Simulation summary

ordered GdGa0.5Al0.5O3 (space group Cm, monoclinic) | MACE-MPA-0 (machine-learned potential) | unit cell volume (20 atoms): 273.4 Å³
AlO3V (space group C2/m, monoclinic) | r²SCAN | unit cell volume: 191.8 Å³ | number of formula units Z: 4 | volume per atom: 9.589 Å³
AsLu2O8V (space group I-4m2, tetragonal) | PBE | unit cell volume (24 atoms): 315.2 Å³ | volume per atom: 13.13 Å³
ordered Cd0.25Zn0.75O (space group P3m1, trigonal) | PBE | unit cell volume (8 atoms): 107.8 Å³ | volume per atom: 13.47 Å³
KLa7Pt2Rh2Te6 (space group P-3m1, trigonal) | r²SCAN+rVV10 | unit cell volume (18 atoms): 549.9 Å³
BrClI4Rb2W (space group I4mm, tetragonal) | mBEEF | unit cell volume (Z = 2): 716.4 Å³
CTa2 (space group R-3m, rhombohedral) | PET-OMAD-S (machine-learned potential) | unit cell volume (hexagonal axes): 123.9 Å³ | number of atoms in the cell: 9
CuAlTe2 (space group I-42d) | r²SCAN+rVV10 | unit cell volume (Z = 4): 433.0 Å³ | volume per atom: 27.06 Å³
Pt3Mg2In (space group P4/mmm) | PBEsol | unit cell volume (6 atoms): 96.86 Å³
CsInO4V (space group Imm2, orthorhombic) | PBE+U | unit cell volume (Z = 4): 610.1 Å³
CdO (space group Fm-3m, cubic) | optB88-vdW | unit cell volume: 107.9 Å³ | number of atoms in the cell: 8
Ba6O8Sn (space group Fm-3m, cubic) | WC | unit cell volume: 1239 Å³ | number of atoms in the cell: 60
MgHgZn2Se3S (space group Cm) | PBEsol | unit cell volume: 383.0 Å³ | number of formula units Z: 2 | volume per atom: 23.94 Å³
AlMgZr2 (space group I4/mmm, tetragonal) | r²SCAN | unit cell volume (Z = 2): 163.7 Å³ | volume per atom: 20.47 Å³
Gd2Si3Zn6 (space group P-62m, hexagonal) | PBE+U | unit cell volume (11 atoms): 196.1 Å³
CuNaS (space group P6_3/mmc, hexagonal) | HSE06 | unit cell volume: 108.2 Å³ | number of formula units Z: 2
Ga2N3Y (space group I-4m2, tetragonal) | PET-OMAD-S (machine-learned potential) | unit cell volume: 160.1 Å³ | number of formula units Z: 2
tetragonal YOF (space group P4/nmm) | r²SCAN | unit cell volume (6 atoms): 80.10 Å³ | volume per atom: 13.35 Å³
CdI2-type Cl2V | r²SCAN+U+rVV10 | unit cell volume: 64.56 Å³ | number of formula units Z: 1 | volume per atom: 21.52 Å³
Cu4IrNb (space group F-43m, cubic) | HSE06 | unit cell volume (24 atoms): 305.4 Å³
AgCu2Mg (space group I4/mmm, tetragonal) | EAM (force field) | unit cell volume: 127.7 Å³ | number of atoms in the cell: 8
MoSSe3Ti (space group P3m1, trigonal) | rVV10 | unit cell volume (6 atoms): 127.6 Å³ | volume per atom: 21.26 Å³
S4ScTa (space group C2, monoclinic) | r²SCAN | unit cell volume (Z = 2): 270.2 Å³
SnZnSeTe (space group P3m1) | PBE | unit cell volume: 135.7 Å³ | number of formula units Z: 1